Computed values

When the ytterbium gold antimonide YbAuSb (space group P6₃mc, no. 186) is calculated with DFT (r2SCAN), the Yb 5d partial density of states at the Fermi level per eV per Yb atom is 0.13, the Yb 4f partial density of states at the Fermi level per eV per Yb atom is 0.087, the Au 5d partial density of states at the Fermi level per eV per Au atom is 0.035, the Sb 5s partial density of states at the Fermi level per eV per Sb atom is 0.013 and the Sb 5p partial density of states at the Fermi level per eV per Sb atom is 0.087.